DFT results

Task: estimate the DFT-HSE06 result for rhombohedral Au2 Ga1 Sr1 in R-3m.
Answer: lowest optical phonon at the zone centre (negative if imaginary) 61.07 cm⁻¹

Q: What does DFT-r2SCAN give for monoclinic Hf1 K2 Li2 Se4 in C2/m?
A: The elastic constant (C44) is 13.8 GPa, the elastic constant (C55) is 18.0 GPa, the elastic constant (C66) is 28.2 GPa, the elastic constant (C15) is 2.0 GPa, the elastic constant (C25) is 0.9 GPa and the elastic constant (C35) is 2.5 GPa.

Task: estimate the DFT-r2SCAN result for hexagonal N3 Sc2 Ta1 in P6₃/mmc.
Answer: net magnetic moment 0.0 μB per atom

Q: What does r2SCAN+rVV10 give for monoclinic Mn1 Nb1 S4 in C2/m?
A: The formation energy is -1.0 eV per atom.

Q: What does DFT (LDA) give for the (11-20) rhombohedral Pd4 Sc1 Sn2 Y1 surface in R-3m (11.6 Å slab) (remark: doubtful: it includes the strain energy of another functional's geometry)?
A: The surface energy is 1.5 J/m².

Q: What does DFT-HSE06 give for Rb3AgF8 in P63mc?
A: The sizes of the largest moments within atomic spheres (F) is 0.42 μB and the sizes of the largest moments within atomic spheres (Ag) is 0.20 μB.

Q: What does DFT-r2SCAN give for orthorhombic In1 Y2 Zn5 in Cmcm?
A: The interband ε2 (3 eV) is 13 and the interband ε2 (5 eV) is 7.3.

Measurements on Mg (P63/mmc) find a mean surface energy of 0.79 J/m².
Q: What does DFT-r2SCAN give for the (100) cubic Mg surface in Im-3m (terminated by half a plane of Mg, with Mg beneath)?
A: The surface energy is 0.8 J/m².

Task: estimate the r2SCAN+rVV10 result for Mg3ZnTe4 in P-43m (at 300 K).
Answer: frequency below which heat is carried (50%) 34 cm-1 and frequency below which heat is carried (90%) 72 cm-1

Task: estimate the DFT-PBEsol result for Cd2Zn5Te7 in R3m.
Answer: lowest optical phonon at the zone centre (negative if imaginary) 19.72 cm⁻¹

Q: What does DFT-r2SCAN give for hexagonal Au4 In6 Rb1 in P-6m2?
A: The plasma frequency is 5.15 eV, the rms Fermi velocity is 9.16 ×10⁵ m/s, the resistivity times mean free path is 17.6 ×10⁻¹⁶ Ω m², the lowest plasma frequency is 4.47 eV, the highest plasma frequency is 6.28 eV and the resistivity times mean free path along best axis is 12.3 ×10⁻¹⁶ Ω m².

Q: What does SCAN+rVV10 give for tetragonal Ag1 In2 Pt1 in P4/mmm (remark: doubtful)?
A: The mean Fermi velocity is 10.42 10⁵ m/s.

Q: What does r2SCAN+U give for rhombohedral Co1 La2 O12 Sr2 W2 in R-3m?
A: The mean Bader charge (Sr) is 1.66 e, the mean Bader charge (La) is 2.20 e, the mean Bader charge (Co) is 1.44 e, the mean Bader charge (W) is 3.16 e and the mean Bader charge (O) is -1.29 e.

Q: What does r2SCAN shifted to the HSE06 gap give for triclinic Na8 O14 Ti5 in P-1?
A: The refractive index at 589 nm (at 14° from b) is 1.94, the refractive index at 589 nm (at 28° from c) is 1.95 and the refractive index at 589 nm (perpendicular to the bc plane) is 1.96.

Task: estimate the DFT-r2SCAN result for monoclinic Ba2 Mg3 Pt2 in C2/m.
Answer: states at the Fermi level per eV per atom of its element (Ba 5d) 0.72 and states at the Fermi level per eV per atom of its element (Pt 5d) 0.13

Q: What does DFT-HSE06 give for an aluminum substitutional on zirconium in tetragonal Mg1 N2 Zr1 in I4₁/amd?
A: The transition level above valence band (0/-1) is 0.00 eV and the transition level below conduction band (0/-1) is 1.60 eV.